Simulation summary

| Crystal | Symmetry | Method | Result |
|---|---|---|---|
| orthorhombic O4 Se1 Zn1 | Pnma, no. 62 | BLYP | conventional cell volume 324.0 Å³; number of atoms in the cell 24 |
| orthorhombic Pb2 Se1 Te1 | Pmmn, no. 59 | GGA-PBEsol | cell volume (8 atoms) 247.2 Å³ |